Calculated properties

Compound & Symmetry & Case & Functional & Result \\
\hline
C4H5N3O2 & P1 & at 1.5 GPa & r2SCAN+D3(BJ) & distance from H to its farthest first-shell neighbor 1.087 angstrom; change in cell volume -7.727 % \\
C8H18N2Te4 & No. 12 & +0.75% biaxial strain in the (100) plane & r2SCAN+D3(BJ) & distance from H to its farthest first-shell neighbor 1.096 angstrom \\